According to AMSET (on r2SCAN's bands), Ag2ZnGeTe4 [I-4] has a mobility of electrons in the cell of 2911.5 cm²/(V s) and a mobility of holes in the cell of 257.5 cm²/(V s).
At the AMSET (on r2SCAN's bands) level, orthorhombic ZnIn2P2Te [Imm2] (light: sun, lifetime: 1, gap: HSE06, bands: semilocal) shows a mobility of electrons in the cell of 1369.5 cm²/(V s) and a mobility of holes in the cell of 146.6 cm²/(V s).